When ZrTiMoN3 [P312, No. 149] is calculated with SCAN, the cell volume (Z = 2) is 127.8 Å³.
When iron thioaluminate [I-42m, No. 121] is calculated with DFT (r2SCAN), the unit cell volume (14 atoms) is 293.0 Å³.
When CsRb4F5 [C2/m, No. 12] is calculated with hybrid DFT (HSE06), the unit cell volume is 479.7 Å³, the number of formula units Z is 2 and the volume per atom is 23.99 Å³.
When SnSi7 [I-42m, No. 121] is calculated with MACE-MPA-0 (machine-learned potential), the volume of the unit cell (16 atoms) is 355.5 Å³ and the volume per atom is 22.22 Å³.